Simulation summary

crystal & symmetry & functional & result \\
\hline
simple cubic tin & - & DFT (PBEsol) & volume of the unit cell 28.41 Å³; number of atoms in the cell 1; volume per atom 28.41 Å³ \\
MnCo & Pmmn & PET-OMat-S (machine-learned potential) & cell volume V (Z = 2) 41.20 Å³ \\